Within DFT-r2SCAN, YMgZr2 in P4mm is found to have a formation energy relative to the convex hull of 103 meV atom⁻¹, an atomization energy per atom of 4.26 eV per atom, a N(EF) of 1.03 per eV per atom, a bare Sommerfeld coefficient of 9.68 mJ/(mol K²) and a density of 4.85 g/cm^3.
Within DFT-r2SCAN, CaLa4Ru in P21/m is found to have a formation energy relative to the convex hull of 103 meV atom⁻¹, an atomization energy per atom of 4.12 eV per atom, a N(EF) of 1.12 per eV per atom, a bare Sommerfeld coefficient of 15.90 mJ/(mol K²) and a density of 5.40 g/cm^3.
ZrB8 in Cm, No. 8 was studied in PET-MAD, harmonic, on a structure that the potential relaxed and DFT didn't, where its upper-to-lower edge frequency ratio of the lowest phonon band gap (machine-learning potential, 1 if no gap) equals 1.05, its vibrational zero-point energy calculated with a machine learning force field equals 112.5 meV atom⁻¹ and its MLIP vibrational entropy S_vib at 298 K equals 88.2 J/(mol K).
YCl (yttrium monochloride) in R-3m, No. 166 was studied in r²SCAN+rVV10, harmonic, at constant volume, where its r2SCAN harmonic phonon heat capacity at 298 K equals 47.4 J/(mol K).
FeCoPdPt in I-4m2 was studied in DFT-r2SCAN, where its formation energy relative to the convex hull equals 27 meV atom⁻¹, its atomization energy per atom equals 4.99 eV per atom, its N(EF) equals 0.44 per eV per atom, its bare Sommerfeld coefficient equals 4.16 mJ/(mol K²), its density equals 12.76 g/cm^3 and its formation energy per atom including spin-orbit coupling equals -0.188 eV per atom.
Within DFT-r2SCAN, Pd5Bi2 in Cccm, No. 66 is found to have a formation energy relative to the convex hull of 27 meV atom⁻¹, an atomization energy per atom of 3.81 eV per atom, a N(EF) of 0.49 per eV per atom, a bare Sommerfeld coefficient of 8.12 mJ/(mol K²), a density of 12.43 g/cm^3 and a formation energy per atom including spin-orbit coupling of -0.173 eV per atom.
Within DFT-r2SCAN, La2Ni3PtSn4 in P-4m2 is found to have a formation energy relative to the convex hull of 18 meV atom⁻¹, an atomization energy per atom of 4.72 eV per atom, a N(EF) of 0.61 per eV per atom, a bare Sommerfeld coefficient of 14.4 mJ/(mol K²), a density of 8.93 g/cm^3 and a formation energy per atom including spin-orbit coupling of -0.663 eV per atom.
Within DFT-r2SCAN, CuAl with 2/10 of the Cu sublattice occupied by Co is found to have an excess volume relative to the pure elements of -1.70 %, an enthalpy of formation from the elements of -0.280 eV/atom and an E_hull (compound itself excluded from the hull) of 0.020 eV/atom.
Cs2CoO3 in Cmce was studied in r²SCAN+U, where its constant-volume heat capacity at 50 K equals 51.0 J/(mol K), its constant-volume heat capacity at 100 K equals 83.4 J/(mol K), its constant-volume heat capacity at 200 K equals 113.4 J/(mol K), its constant-volume heat capacity at 298 K equals 127.8 J/(mol K), its constant-volume heat capacity at 600 K equals 142.8 J/(mol K) and its constant-volume heat capacity at 1000 K equals 147.0 J/(mol K).
Ce2OsPt3Si4 in P-4m2, No. 115 was studied in DFT-r2SCAN, where its formation energy relative to the convex hull equals 0.0 meV atom⁻¹, its atomization energy per atom equals 6.28 eV per atom, its N(EF) equals 0.45 per eV per atom, its bare Sommerfeld coefficient equals 10.6 mJ/(mol K²), its density equals 11.08 g/cm^3 and its formation energy per atom including spin-orbit coupling equals -1.094 eV per atom.
Zr3NbC4 in R-3m was studied in r²SCAN, harmonic, at constant volume, where its r2SCAN harmonic phonon heat capacity at 298 K equals 149.6 J/(mol K).
Within PET-MAD, harmonic, on a structure that the potential relaxed and DFT didn't, SrC3 in P6_3/mmc, No. 194 is found to have an upper-to-lower edge frequency ratio of the lowest phonon band gap (machine-learning potential, 1 if no gap) of 1.28, a vibrational zero-point energy calculated with a machine learning force field of 105.4 meV atom⁻¹ and a MLIP vibrational entropy S_vib at 298 K of 67.2 J/(mol K).
HfS2 in Fd-3m was studied in PET-OMAD-S (machine-learned potential), where its lowest optical-branch frequency at the BZ center (negative for an imaginary mode) equals 48.40 cm⁻¹, its αV/3 (300 K) equals 6.861 10⁻⁶/K, its Grüneisen γ(300 K) equals 0.540, its constant-pressure heat capacity at room temperature equals 68.40 J/(mol K) and its entropy at 298.15 K equals 92.28 J/(mol K).
Within DFT-r2SCAN, NiPt(CN)6 (nickel hexacyanoplatinate) in Fm-3m, No. 225 is found to have a constant-volume heat capacity at 50 K of 41 J/(mol K), a constant-volume heat capacity at 100 K of 101 J/(mol K), a constant-volume heat capacity at 200 K of 195 J/(mol K), a constant-volume heat capacity at 298 K of 241 J/(mol K), a constant-volume heat capacity at 600 K of 288 J/(mol K) and a constant-volume heat capacity at 1000 K of 315 J/(mol K).
Within PBEsol+DMFT, YZr2Co2 in I4/mmm, No. 139 is found to have a γel of 9.155 mJ/(mol K²).
Ca5ZnO6 in C2/m, No. 12 (element: Zn) was studied in PBEsol, harmonic, where its upper bound over lower bound of the lowest phononic bandgap from DFT-PBEsol (taken as 1 without a gap) equals 1, its ZPE (PBEsol) equals 51.7 meV atom⁻¹, its vibrational entropy at 298 K (PBEsol) equals 271 J/(mol K), its phonon band centre of the Zn sublattice (DFT-PBEsol) equals 96 cm⁻¹, its PBEsol ⟨F⟩ of Zn equals 57 N/m and its PBEsol rms displacement of Zn along one axis at 0 K equals 0.0593 Å.
Ba2CuCoN2 in P21/c was studied in PET-OMat, harmonic, at constant volume, on a structure that the potential relaxed and DFT didn't, where its harmonic phonon heat capacity at 298 K calculated with a machine-learned potential equals 129.6 J/(mol K).
La6Ir4Ag in Cmcm, No. 63 was studied in DFT-r2SCAN, where its formation energy relative to the convex hull equals 45 meV atom⁻¹, its atomization energy per atom equals 5.66 eV per atom, its N(EF) equals 0.54 per eV per atom, its bare Sommerfeld coefficient equals 14.0 mJ/(mol K²), its density equals 9.08 g/cm^3 and its formation energy per atom including spin-orbit coupling equals -0.618 eV per atom.
CrCo3S6 in R-3, No. 148 was studied in PBEsol+DMFT, where its γel equals 27.00 mJ/(mol K²).
Y2Ni4ZnAs3 in P-4m2, No. 115 was studied in DFT-r2SCAN, where its formation energy relative to the convex hull equals 48 meV atom⁻¹, its atomization energy per atom equals 4.52 eV per atom, its N(EF) equals 0.44 per eV per atom, its bare Sommerfeld coefficient equals 10.5 mJ/(mol K²) and its density equals 7.51 g/cm^3.
HfIrCuIn in F-43m, No. 216 was studied in DFT-r2SCAN, where its formation energy relative to the convex hull equals 72 meV atom⁻¹, its atomization energy per atom equals 5.43 eV per atom, its N(EF) equals 0.54 per eV per atom, its bare Sommerfeld coefficient equals 5.12 mJ/(mol K²), its density equals 13.67 g/cm^3 and its formation energy per atom including spin-orbit coupling equals -0.482 eV per atom.
NbW2Mo in Fm-3m, No. 225 was studied in DFT-r2SCAN, where its formation energy relative to the convex hull equals 40 meV atom⁻¹, its atomization energy per atom equals 7.04 eV per atom, its N(EF) equals 0.43 per eV per atom, its bare Sommerfeld coefficient equals 4.04 mJ/(mol K²), its density equals 14.22 g/cm^3 and its formation energy per atom including spin-orbit coupling equals -0.034 eV per atom.
Within r²SCAN+rVV10, Hf0.65Mg0.18Al0.17O1.735 glass (remark: a learned potential made the glass) is found to have a vibrational contribution to the entropy at room temperature of 2.25 k_B per atom and a ZPE of 71.7 meV atom⁻¹.
CrV2Se2S4 in Pc, No. 7 was studied in r²SCAN+rVV10, where its formation energy relative to the convex hull equals 119 meV atom⁻¹, its atomization energy per atom equals 4.33 eV per atom, its N(EF) equals 0.23 per eV per atom, its bare Sommerfeld coefficient equals 4.86 mJ/(mol K²) and its density equals 4.44 g/cm^3.
Within DFT-r2SCAN, LaPdAuIn in R3m, No. 160 is found to have a formation energy relative to the convex hull of 44 meV atom⁻¹, an atomization energy per atom of 4.25 eV per atom, a N(EF) of 0.61 per eV per atom, a bare Sommerfeld coefficient of 5.76 mJ/(mol K²), a density of 9.98 g/cm^3 and a formation energy per atom including spin-orbit coupling of -0.796 eV per atom.
Sc2ZrN3 in Immm, No. 71 was studied in r²SCAN, harmonic, where its upper-to-lower edge frequency ratio of the lowest phonon band gap (r2SCAN, 1 if no gap) equals 1.09, its DFT-r2SCAN zero point energy equals 69.1 meV atom⁻¹ and its r²SCAN-calculated S_vib at 298 K equals 94.2 J/(mol K).
Within DFT-r2SCAN, Sr2MgGe2O7 in P-421m is found to have a constant-volume heat capacity at 50 K of 48 J/(mol K), a constant-volume heat capacity at 100 K of 110 J/(mol K), a constant-volume heat capacity at 200 K of 186 J/(mol K), a constant-volume heat capacity at 298 K of 227 J/(mol K), a constant-volume heat capacity at 600 K of 275 J/(mol K) and a constant-volume heat capacity at 1000 K of 290 J/(mol K).
Within DFT-r2SCAN, Ni3Ir in Pmmn, No. 59 is found to have a formation energy relative to the convex hull of 36 meV atom⁻¹, an atomization energy per atom of 5.25 eV per atom, a N(EF) of 1.08 per eV per atom, a bare Sommerfeld coefficient of 10.20 mJ/(mol K²), a density of 13.16 g/cm^3 and a formation energy per atom including spin-orbit coupling of 0.019 eV per atom.
Within r²SCAN+rVV10, harmonic, CuAu2SbTe4 in I-42m, No. 121 (element: Te) is found to have an upper-to-lower edge frequency ratio of the lowest phonon band gap (r2SCAN, 1 if no gap) of 1.15, a DFT-r2SCAN zero point energy of 18.5 meV atom⁻¹, a r²SCAN-calculated S_vib at 298 K of 390.4 J/(mol K), an average vibrational frequency of Te (r2SCAN) of 108 cm⁻¹, a mean force constant of Te (r2SCAN) of 107 N/m and an RMS displacement of Te along one axis at 0 K (r2SCAN) of 0.0434 Å.
Within r²SCAN+rVV10, SrCa3Ni2 in C2/m, No. 12 is found to have a formation energy relative to the convex hull of 38 meV atom⁻¹, an atomization energy per atom of 3.09 eV per atom, a N(EF) of 0.63 per eV per atom, a bare Sommerfeld coefficient of 9.00 mJ/(mol K²) and a density of 2.96 g/cm^3.
Within PBEsol+DMFT, SrTiH4 in R-3m, No. 166 (at 6 GPa) is found to have a γel of 6.768 mJ/(mol K²).
Within DFT-r2SCAN, Pd9Au2Bi4 in P-3m1, No. 164 is found to have a formation energy relative to the convex hull of 58 meV atom⁻¹, an atomization energy per atom of 3.70 eV per atom, a N(EF) of 0.31 per eV per atom, a bare Sommerfeld coefficient of 10.9 mJ/(mol K²), a density of 13.19 g/cm^3 and a formation energy per atom including spin-orbit coupling of -0.116 eV per atom.